According to r2SCAN meta-GGA, GdIr3B2 [P6/mmm] has a volume-specific absorption cross-section σ_abs/V of a small sphere in H₂O (400–700 nm) of 11 μm²/μm³ and a volume-specific absorption cross-section σ_abs/V of a small sphere in H₂O (700–1350 nm) of 4.4 μm²/μm³. According to r2SCAN meta-GGA, AgPd3Pt2 [P4/mmm, #123] has a volume-specific absorption cross-section σ_abs/V of a small sphere in H₂O (400–700 nm) of 15 μm²/μm³ and a volume-specific absorption cross-section σ_abs/V of a small sphere in H₂O (700–1350 nm) of 2.8 μm²/μm³. According to r2SCAN meta-GGA, CuS3Sr2 [Immm, #71] has a volume-specific absorption cross-section σ_abs/V of a small sphere in H₂O (400–700 nm) of 4.4 μm²/μm³ and a volume-specific absorption cross-section σ_abs/V of a small sphere in H₂O (700–1350 nm) of 12 μm²/μm³. At the r²SCAN+U level, CoO6ScSr2 [C2/m, #12] shows a volume-specific absorption cross-section σ_abs/V of a small sphere in H₂O (400–700 nm) of 15 μm²/μm³ and a volume-specific absorption cross-section σ_abs/V of a small sphere in H₂O (700–1350 nm) of 5.8 μm²/μm³. At the r2SCAN meta-GGA level, LiPt7 [Fm-3m, #225] shows a volume-specific absorption cross-section σ_abs/V of a small sphere in H₂O (400–700 nm) of 13 μm²/μm³ and a volume-specific absorption cross-section σ_abs/V of a small sphere in H₂O (700–1350 nm) of 1.8 μm²/μm³. According to r2SCAN meta-GGA, Al2Pd2Pt [Cmc2_1, #36] has a volume-specific absorption cross-section σ_abs/V of a small sphere in H₂O (400–700 nm) of 20 μm²/μm³ and a volume-specific absorption cross-section σ_abs/V of a small sphere in H₂O (700–1350 nm) of 5.4 μm²/μm³. At the r2SCAN meta-GGA level, Ir4Sn6Sr [I-42m, #121] shows a volume-specific absorption cross-section σ_abs/V of a small sphere in H₂O (400–700 nm) of 7.7 μm²/μm³ and a volume-specific absorption cross-section σ_abs/V of a small sphere in H₂O (700–1350 nm) of 4.2 μm²/μm³. At the r2SCAN meta-GGA level, Mg15Sr2Zn2 [R-3m, #166] shows a volume-specific absorption cross-section σ_abs/V of a small sphere in H₂O (400–700 nm) of 10 μm²/μm³ and a volume-specific absorption cross-section σ_abs/V of a small sphere in H₂O (700–1350 nm) of 2.6 μm²/μm³. At the r2SCAN meta-GGA level, CaGaMgY [F-43m, #216] shows a volume-specific absorption cross-section σ_abs/V of a small sphere in H₂O (400–700 nm) of 15 μm²/μm³ and a volume-specific absorption cross-section σ_abs/V of a small sphere in H₂O (700–1350 nm) of 6.3 μm²/μm³. According to r2SCAN meta-GGA, AlPt4Sc3 [P4/mmm, #123] has a volume-specific absorption cross-section σ_abs/V of a small sphere in H₂O (400–700 nm) of 31 μm²/μm³ and a volume-specific absorption cross-section σ_abs/V of a small sphere in H₂O (700–1350 nm) of 4.8 μm²/μm³. At the r2SCAN meta-GGA level, AgRh2Zr3 [P4/mmm, #123] shows a volume-specific absorption cross-section σ_abs/V of a small sphere in H₂O (400–700 nm) of 23 μm²/μm³ and a volume-specific absorption cross-section σ_abs/V of a small sphere in H₂O (700–1350 nm) of 4.3 μm²/μm³. According to r2SCAN meta-GGA, β-lithium aluminide [Fd-3m, #227] has a volume-specific absorption cross-section σ_abs/V of a small sphere in H₂O (400–700 nm) of 6.2 μm²/μm³ and a volume-specific absorption cross-section σ_abs/V of a small sphere in H₂O (700–1350 nm) of 1.1 μm²/μm³. At the r2SCAN meta-GGA level, Fe3Ni4V [I4/mmm, #139] shows a volume-specific absorption cross-section σ_abs/V of a small sphere in H₂O (400–700 nm) of 9.7 μm²/μm³ and a volume-specific absorption cross-section σ_abs/V of a small sphere in H₂O (700–1350 nm) of 3.0 μm²/μm³. According to r2SCAN meta-GGA, As2CoSrV [I-4m2, #119] has a volume-specific absorption cross-section σ_abs/V of a small sphere in H₂O (400–700 nm) of 13 μm²/μm³ and a volume-specific absorption cross-section σ_abs/V of a small sphere in H₂O (700–1350 nm) of 5.3 μm²/μm³. At the r2SCAN meta-GGA level, Au2Mg3Rh [P4/mmm, #123] shows a volume-specific absorption cross-section σ_abs/V of a small sphere in H₂O (400–700 nm) of 18 μm²/μm³ and a volume-specific absorption cross-section σ_abs/V of a small sphere in H₂O (700–1350 nm) of 2.6 μm²/μm³. At the r2SCAN meta-GGA level, Cu3MoS4 [P-43m, #215] shows a volume-specific absorption cross-section σ_abs/V of a small sphere in H₂O (400–700 nm) of 7.1 μm²/μm³ and a volume-specific absorption cross-section σ_abs/V of a small sphere in H₂O (700–1350 nm) of 0.80 μm²/μm³. According to r2SCAN meta-GGA, Ag4AlLa [Cmmm, #65] has a volume-specific absorption cross-section σ_abs/V of a small sphere in H₂O (400–700 nm) of 32 μm²/μm³ and a volume-specific absorption cross-section σ_abs/V of a small sphere in H₂O (700–1350 nm) of 4.4 μm²/μm³. According to r2SCAN meta-GGA, NPS2Y4 [P2/m, #10] has a volume-specific absorption cross-section σ_abs/V of a small sphere in H₂O (400–700 nm) of 17 μm²/μm³ and a volume-specific absorption cross-section σ_abs/V of a small sphere in H₂O (700–1350 nm) of 21 μm²/μm³. According to r²SCAN+rVV10, Ca2GaPSb [P2_1/m, #11] has a volume-specific absorption cross-section σ_abs/V of a small sphere in H₂O (400–700 nm) of 9.5 μm²/μm³ and a volume-specific absorption cross-section σ_abs/V of a small sphere in H₂O (700–1350 nm) of 3.2 μm²/μm³. At the r2SCAN meta-GGA level, Hf3Mg2Zr2 [Cmmm, #65] shows a volume-specific absorption cross-section σ_abs/V of a small sphere in H₂O (400–700 nm) of 17 μm²/μm³ and a volume-specific absorption cross-section σ_abs/V of a small sphere in H₂O (700–1350 nm) of 3.9 μm²/μm³. According to r2SCAN meta-GGA, Ga3MgSn4Sr2 [P-4m2, #115] has a volume-specific absorption cross-section σ_abs/V of a small sphere in H₂O (400–700 nm) of 11 μm²/μm³ and a volume-specific absorption cross-section σ_abs/V of a small sphere in H₂O (700–1350 nm) of 4.7 μm²/μm³. At the r2SCAN meta-GGA level, CeMnH5 [Cmcm] shows a volume-specific absorption cross-section σ_abs/V of a small sphere in H₂O (400–700 nm) of 9.8 μm²/μm³ and a volume-specific absorption cross-section σ_abs/V of a small sphere in H₂O (700–1350 nm) of 9.5 μm²/μm³. At the r2SCAN meta-GGA level, Ca2PdSr [Pnma, #62] shows a volume-specific absorption cross-section σ_abs/V of a small sphere in H₂O (400–700 nm) of 50 μm²/μm³ and a volume-specific absorption cross-section σ_abs/V of a small sphere in H₂O (700–1350 nm) of 6.7 μm²/μm³. At the r2SCAN meta-GGA level, CRh2RuY [P4/mmm, #123] shows a volume-specific absorption cross-section σ_abs/V of a small sphere in H₂O (400–700 nm) of 11 μm²/μm³ and a volume-specific absorption cross-section σ_abs/V of a small sphere in H₂O (700–1350 nm) of 4.3 μm²/μm³. At the r2SCAN meta-GGA level, Al4Ir5Ta [P4/mmm, #123] shows a volume-specific absorption cross-section σ_abs/V of a small sphere in H₂O (400–700 nm) of 14 μm²/μm³ and a volume-specific absorption cross-section σ_abs/V of a small sphere in H₂O (700–1350 nm) of 7.2 μm²/μm³. At the r²SCAN+U level, Cr2O8SbZr [Cmmm, #65] shows a volume-specific absorption cross-section σ_abs/V of a small sphere in H₂O (400–700 nm) of 1.1 μm²/μm³ and a volume-specific absorption cross-section σ_abs/V of a small sphere in H₂O (700–1350 nm) of 4.2 μm²/μm³. At the r2SCAN meta-GGA level, Mg7Sn [I4/mmm] shows a volume-specific absorption cross-section σ_abs/V of a small sphere in H₂O (400–700 nm) of 7.5 μm²/μm³ and a volume-specific absorption cross-section σ_abs/V of a small sphere in H₂O (700–1350 nm) of 2.1 μm²/μm³. According to r2SCAN meta-GGA, Ga4Rh2Sr3 [C2/m, #12] has a volume-specific absorption cross-section σ_abs/V of a small sphere in H₂O (400–700 nm) of 23 μm²/μm³ and a volume-specific absorption cross-section σ_abs/V of a small sphere in H₂O (700–1350 nm) of 6.1 μm²/μm³. At the r2SCAN meta-GGA level, CuTaNbTe4 [Pm] shows a volume-specific absorption cross-section σ_abs/V of a small sphere in H₂O (400–700 nm) of 9.6 μm²/μm³ and a volume-specific absorption cross-section σ_abs/V of a small sphere in H₂O (700–1350 nm) of 7.2 μm²/μm³. According to r2SCAN meta-GGA, Mg6RhIr2 [P-3m1] has a volume-specific absorption cross-section σ_abs/V of a small sphere in H₂O (400–700 nm) of 22 μm²/μm³ and a volume-specific absorption cross-section σ_abs/V of a small sphere in H₂O (700–1350 nm) of 5.6 μm²/μm³. At the r2SCAN meta-GGA level, Au3O12Sc4Sr [Im-3, #204] shows a volume-specific absorption cross-section σ_abs/V of a small sphere in H₂O (400–700 nm) of 2.4 μm²/μm³ and a volume-specific absorption cross-section σ_abs/V of a small sphere in H₂O (700–1350 nm) of 2.3 μm²/μm³. At the r2SCAN meta-GGA level, C2NbTi [P4/mmm, #123] shows a volume-specific absorption cross-section σ_abs/V of a small sphere in H₂O (400–700 nm) of 9.7 μm²/μm³ and a volume-specific absorption cross-section σ_abs/V of a small sphere in H₂O (700–1350 nm) of 11 μm²/μm³.